Simulation summary

[r2SCAN] Au3Ru2O6 (C2/m): cell volume V = 291.9 Å³, number of atoms in the cell = 22